Calculated properties

CoMn5S8 (F-43m) was studied in r2SCAN meta-GGA, where its energy above hull (E_hull) equals 23 meV per atom, its E_coh equals 4.06 eV per atom, its D(E_F) equals 0.39 per eV per atom, its bare electronic specific heat coefficient γ equals 12.9 mJ/(mol K²) and its density equals 3.89 g/cm³.
Y3Tl5 (Cmcm) was studied in r2SCAN meta-GGA, where its energy above hull (E_hull) equals 0.0 meV per atom, its E_coh equals 3.26 eV per atom, its D(E_F) equals 0.49 per eV per atom, its bare electronic specific heat coefficient γ equals 9.28 mJ/(mol K²), its density equals 10.03 g/cm³ and its formation energy per atom including spin-orbit coupling equals -0.474 eV per atom.
Within r2SCAN meta-GGA, Co2FeGa (P4/mmm) is found to have an energy above hull (E_hull) of 43 meV per atom, an E_coh of 4.45 eV per atom, a D(E_F) of 0.25 per eV per atom, a bare electronic specific heat coefficient γ of 2.40 mJ/(mol K²) and a density of 8.68 g/cm³.
Ba3Pd2Bi7 (Cmmm) was studied in r2SCAN+rVV10, where its energy above hull (E_hull) equals 42 meV per atom, its E_coh equals 3.46 eV per atom, its D(E_F) equals 0.57 per eV per atom, its bare electronic specific heat coefficient γ equals 16.2 mJ/(mol K²), its density equals 9.15 g/cm³ and its formation energy per atom including spin-orbit coupling equals -0.672 eV per atom.
La7Ag (Fm-3m) was studied in r2SCAN meta-GGA, where its energy above hull (E_hull) equals 79 meV per atom, its E_coh equals 3.79 eV per atom, its D(E_F) equals 1.19 per eV per atom, its bare electronic specific heat coefficient γ equals 22.48 mJ/(mol K²) and its density equals 6.68 g/cm³.
TiRh5Al4 (P4/mmm) was studied in r2SCAN meta-GGA, where its energy above hull (E_hull) equals 33 meV per atom, its E_coh equals 5.72 eV per atom, its D(E_F) equals 0.35 per eV per atom, its bare electronic specific heat coefficient γ equals 8.2 mJ/(mol K²) and its density equals 8.22 g/cm³.
Within r2SCAN meta-GGA, TaNiP2 (Pnma) is found to have an energy above hull (E_hull) of 8 meV per atom, an E_coh of 5.59 eV per atom, a D(E_F) of 0.26 per eV per atom, a bare electronic specific heat coefficient γ of 2.48 mJ/(mol K²), a density of 9.18 g/cm³ and a formation energy per atom including spin-orbit coupling of -0.745 eV per atom.
RhPd2Pt9 (P4/mmm) was studied in r2SCAN meta-GGA, where its energy above hull (E_hull) equals 4 meV per atom, its E_coh equals 5.43 eV per atom, its D(E_F) equals 1.52 per eV per atom, its bare electronic specific heat coefficient γ equals 43.0 mJ/(mol K²), its density equals 18.94 g/cm³ and its formation energy per atom including spin-orbit coupling equals -0.031 eV per atom.
Within r2SCAN meta-GGA, ZrTiCu (P4/nmm) is found to have an energy above hull (E_hull) of 9 meV per atom, an E_coh of 4.87 eV per atom, a D(E_F) of 0.60 per eV per atom, a bare electronic specific heat coefficient γ of 4.23 mJ/(mol K²) and a density of 6.54 g/cm³.
Y2Cu3InGa4 (P-4m2) was studied in r2SCAN meta-GGA, where its energy above hull (E_hull) equals 22 meV per atom, its E_coh equals 3.86 eV per atom, its D(E_F) equals 0.32 per eV per atom, its bare electronic specific heat coefficient γ equals 7.5 mJ/(mol K²) and its density equals 7.07 g/cm³.
Zn3Ga (P2_1/m) was studied in r2SCAN meta-GGA, where its energy above hull (E_hull) equals 53 meV per atom, its E_coh equals 1.76 eV per atom, its D(E_F) equals 0.24 per eV per atom, its bare electronic specific heat coefficient γ equals 2.28 mJ/(mol K²) and its density equals 7.07 g/cm³.
Within r2SCAN+rVV10, SrLa2P (R3m) is found to have an energy above hull (E_hull) of 55 meV per atom, an E_coh of 4.35 eV per atom, a D(E_F) of 0.31 per eV per atom, a bare electronic specific heat coefficient γ of 2.92 mJ/(mol K²) and a density of 4.22 g/cm³.
Sr2Ag4Zn3 (Fmmm) was studied in r2SCAN meta-GGA, where its energy above hull (E_hull) equals 78 meV per atom, its E_coh equals 2.34 eV per atom, its D(E_F) equals 0.43 per eV per atom, its bare electronic specific heat coefficient γ equals 9.00 mJ/(mol K²) and its density equals 7.02 g/cm³.
Within r2SCAN meta-GGA, ScRh3O6 (Cmmm) is found to have an energy above hull (E_hull) of 47 meV per atom, an E_coh of 5.33 eV per atom, a D(E_F) of 0.36 per eV per atom, a bare electronic specific heat coefficient γ of 8.5 mJ/(mol K²) and a density of 6.75 g/cm³.
Nb6WPt (I4/mmm) was studied in r2SCAN meta-GGA, where its energy above hull (E_hull) equals 92 meV per atom, its E_coh equals 6.70 eV per atom, its D(E_F) equals 0.73 per eV per atom, its bare electronic specific heat coefficient γ equals 13.68 mJ/(mol K²), its density equals 11.21 g/cm³ and its formation energy per atom including spin-orbit coupling equals -0.167 eV per atom.
ScAg2Zn (F-43m) was studied in r2SCAN meta-GGA, where its energy above hull (E_hull) equals 85 meV per atom, its E_coh equals 3.01 eV per atom, its D(E_F) equals 0.65 per eV per atom, its bare electronic specific heat coefficient γ equals 6.16 mJ/(mol K²) and its density equals 7.77 g/cm³.